Calculated properties

When Cs3RbPd2H8 (P-4) is calculated with SevenNet-l3i5 (machine-learned potential), the volume of the unit cell is 348.2 Å³ and the number of atoms in the cell is 14.
When Rb2WSiN4 (F-43m) is calculated with r2SCAN meta-GGA, the volume of the unit cell (Z = 4) is 554.9 Å³ and the volume per atom is 17.34 Å³.